{"compound": "GaRa2HP4O14", "space_group": "P-1", "method": "DFT-r2SCAN", "n(P 3p) per atom summed over filled states": 1.1, "VBM-referenced center of mass of the occupied P 3p partial DOS [eV]": -5.19, "n(O 2p) per atom summed over filled states": 5.1, "VBM-referenced center of mass of the occupied O 2p partial DOS [eV]": -2.65}
{"compound": "actinium indium oxide (Ac3InO6)", "space_group": "Cmc21", "method": "DFT-r2SCAN", "n(Ac 5f) per atom summed over filled states": 0.4, "VBM-referenced center of mass of the occupied Ac 5f partial DOS [eV]": -1.20, "n(O 2p) per atom summed over filled states": 4.8, "VBM-referenced center of mass of the occupied O 2p partial DOS [eV]": -1.21}
{"compound": "Ba2SrPd4Bi3", "space_group": "P-4m2", "method": "r2SCAN+rVV10", "n(Bi 6p) per atom summed over filled states": 3.9, "occupied Bi 6p band center relative to the Fermi level [eV]": -2.70}
{"compound": "La-Zn-Al compound LaZn11Al", "space_group": "C2/m", "method": "DFT-r2SCAN", "n(Al 3p) per atom summed over filled states": 3.4, "occupied Al 3p band center relative to the Fermi level [eV]": -4.03}